Simulation summary

[PBEsol + SOC] ullmannite-type NiSbSe: highest phonon energy ħω_max = 28 meV
[r²SCAN] Ni2AlSi in P63/mmc: highest phonon energy ħω_max = 52 meV
[r²SCAN] hexagonal Pd2Si: highest phonon energy ħω_max = 51 meV
[r²SCAN] hexagonal BaCu in P63/mmc, no. 194: highest phonon energy ħω_max = 17 meV